| Formula | Space group | Method | Remark | Result |
|---|---|---|---|---|
| In8Bi3 | C2/m | r2SCAN+rVV10 | - | elastic tensor component C11 51.3 GPa; elastic tensor component C12 39.3 GPa; elastic tensor component C13 34.8 GPa; elastic tensor component C22 44.8 GPa; elastic tensor component C23 40.8 GPa; elastic tensor component C33 57.0 GPa |
| LaPd2GeSi | I4mm | r2SCAN | - | elastic tensor component C11 190 GPa; elastic tensor component C12 68.1 GPa; elastic tensor component C13 97.0 GPa; elastic tensor component C33 181 GPa; elastic tensor component C44 61.5 GPa; elastic tensor component C66 39.7 GPa |
| FeCoGe4 | Cmmm | r2SCAN | - | elastic tensor component C11 318 GPa; elastic tensor component C12 -10.1 GPa; elastic tensor component C13 73.0 GPa; elastic tensor component C22 315 GPa; elastic tensor component C23 76.2 GPa; elastic tensor component C33 163 GPa |
| Pd5Si | Cm | r2SCAN | - | elastic tensor component C11 271 GPa; elastic tensor component C12 124 GPa; elastic tensor component C13 117 GPa; elastic tensor component C22 236 GPa; elastic tensor component C23 138 GPa; elastic tensor component C33 196 GPa |
| NaSO2 | P2/c | r2SCAN | elastically unstable | elastic tensor component C11 78.1 GPa; elastic tensor component C12 14.3 GPa; elastic tensor component C13 27.5 GPa; elastic tensor component C22 29.3 GPa; elastic tensor component C23 12.1 GPa; elastic tensor component C33 69.6 GPa |
| MgRh6As4 | P-6m2 | r2SCAN | - | elastic tensor component C11 288 GPa; elastic tensor component C12 149 GPa; elastic tensor component C13 153 GPa; elastic tensor component C33 241 GPa; elastic tensor component C44 48.5 GPa |
| Ti2V2GeSi | P4mm | r2SCAN | elastically unstable | elastic tensor component C11 184 GPa; elastic tensor component C12 203 GPa; elastic tensor component C13 91.6 GPa; elastic tensor component C33 350 GPa; elastic tensor component C44 98.5 GPa; elastic tensor component C66 160 GPa |
| MnNi4Zn | C2/m | r2SCAN | - | elastic tensor component C11 264 GPa; elastic tensor component C12 166 GPa; elastic tensor component C13 97.3 GPa; elastic tensor component C22 222 GPa; elastic tensor component C23 150 GPa; elastic tensor component C33 277 GPa |
| Ba7La | Fm-3m | r2SCAN | - | elastic tensor component C11 10.5 GPa; elastic tensor component C12 8.9 GPa; elastic tensor component C44 10.2 GPa |
| DyRhGe2 | Immm | r2SCAN | - | elastic tensor component C44 60.2 GPa; elastic tensor component C55 35.6 GPa; elastic tensor component C66 56.8 GPa |
| LaSnSi | Cmcm | r2SCAN | - | elastic tensor component C11 118 GPa; elastic tensor component C12 54.4 GPa; elastic tensor component C13 44.4 GPa; elastic tensor component C22 86.2 GPa; elastic tensor component C23 36.1 GPa; elastic tensor component C33 124 GPa |
| Ag2ZrS3 | C2/m | r2SCAN | - | elastic tensor component C46 -3.2 GPa |
| fluorite-type PtSn2 | - | r2SCAN | - | elastic tensor component C11 150 GPa; elastic tensor component C12 84.1 GPa; elastic tensor component C44 25.8 GPa |
| C26H20Mn2N4O12P2 | P-1 | r2SCAN+rVV10 | - | elastic tensor component C24 1.6 GPa; elastic tensor component C25 -2.4 GPa; elastic tensor component C26 -1.7 GPa; elastic tensor component C34 -0.3 GPa; elastic tensor component C35 -7.4 GPa; elastic tensor component C36 2.0 GPa |
| Li4HP5O15 | P-1 | r2SCAN | - | elastic tensor component C44 27.4 GPa; elastic tensor component C55 37.7 GPa; elastic tensor component C66 39.9 GPa; elastic tensor component C14 8.3 GPa; elastic tensor component C15 -1.3 GPa; elastic tensor component C16 -8.7 GPa |
| MoCo2Zn | P4/mmm | r2SCAN | - | elastic tensor component C11 262 GPa; elastic tensor component C12 89.2 GPa; elastic tensor component C13 155 GPa; elastic tensor component C33 204 GPa; elastic tensor component C44 149 GPa; elastic tensor component C66 97.2 GPa |
| SrSF | C2/m | r2SCAN | - | elastic tensor component C46 -3.1 GPa |
| TiZnBi | I4/mmm | r2SCAN | - | elastic tensor component C11 114 GPa; elastic tensor component C12 53.0 GPa; elastic tensor component C13 46.0 GPa; elastic tensor component C33 123 GPa; elastic tensor component C44 45.5 GPa; elastic tensor component C66 53.8 GPa |
| K(H2SO4)(HSO4) | P2_1/c | r2SCAN | - | elastic tensor component C46 -0.5 GPa |
| Ca2B2O5 | P21/c | r2SCAN | - | elastic tensor component C44 38.8 GPa; elastic tensor component C55 40.2 GPa; elastic tensor component C66 41.9 GPa; elastic tensor component C15 -8.6 GPa; elastic tensor component C25 -16.5 GPa; elastic tensor component C35 -38.0 GPa |
| ZrTaAg | P4/nmm | r2SCAN | - | elastic tensor component C11 189 GPa; elastic tensor component C12 108 GPa; elastic tensor component C13 113 GPa; elastic tensor component C33 176 GPa; elastic tensor component C44 67.2 GPa; elastic tensor component C66 62.9 GPa |
| CuAlCl4 (cuprous aluminum tetrachloride) | P-42c | r2SCAN | - | elastic tensor component C11 20.9 GPa; elastic tensor component C12 6.5 GPa; elastic tensor component C13 14.8 GPa; elastic tensor component C33 29.8 GPa; elastic tensor component C44 12.9 GPa; elastic tensor component C66 5.8 GPa |
| GaSe2 | P-1 | r2SCAN+rVV10 | - | elastic tensor component C45 3.6 GPa; elastic tensor component C46 5.2 GPa; elastic tensor component C56 2.6 GPa |
| CaAuInAl | Amm2 | r2SCAN | - | elastic tensor component C44 36.4 GPa; elastic tensor component C55 45.5 GPa; elastic tensor component C66 65.1 GPa |
| BaMg2AuZn | I4mm | r2SCAN | - | elastic tensor component C11 56.6 GPa; elastic tensor component C12 32.2 GPa; elastic tensor component C13 35.7 GPa; elastic tensor component C33 60.3 GPa; elastic tensor component C44 21.8 GPa; elastic tensor component C66 10.3 GPa |
| C12H30N2O14 | P-1 | r2SCAN+rVV10 | - | elastic tensor component C24 -0.1 GPa; elastic tensor component C25 -0.4 GPa; elastic tensor component C26 0.4 GPa; elastic tensor component C34 2.0 GPa; elastic tensor component C35 -1.7 GPa; elastic tensor component C36 -0.4 GPa |
| C13H16N2O2S | P-1 | r2SCAN+rVV10 | - | elastic tensor component C24 2.2 GPa; elastic tensor component C25 -4.0 GPa; elastic tensor component C26 -0.8 GPa; elastic tensor component C34 7.9 GPa; elastic tensor component C35 -22.5 GPa; elastic tensor component C36 -3.6 GPa |
| YNi2Al | P63/mmc | r2SCAN | - | elastic tensor component C11 198 GPa; elastic tensor component C12 85.5 GPa; elastic tensor component C13 55.4 GPa; elastic tensor component C33 127 GPa; elastic tensor component C44 36.9 GPa |
| LaMg3Sn2 | C2/m | r2SCAN | - | elastic tensor component C44 20.7 GPa; elastic tensor component C55 18.1 GPa; elastic tensor component C66 25.3 GPa; elastic tensor component C15 -7.3 GPa; elastic tensor component C25 11.3 GPa; elastic tensor component C35 2.2 GPa |
| Ba2Mg5Zn4 | C2/m | r2SCAN | - | elastic tensor component C11 63.0 GPa; elastic tensor component C12 30.8 GPa; elastic tensor component C13 15.8 GPa; elastic tensor component C23 16.7 GPa; elastic tensor component C33 59.1 GPa |
| La4CTe2S | P2/m | r2SCAN+rVV10 | - | elastic tensor component C11 120 GPa; elastic tensor component C12 38.0 GPa; elastic tensor component C13 56.2 GPa; elastic tensor component C22 122 GPa; elastic tensor component C23 54.9 GPa; elastic tensor component C33 119 GPa |
| AgZnGaTe3 | Cm | r2SCAN+rVV10 and r2SCAN | - | elastic tensor component C46 -5.6 GPa |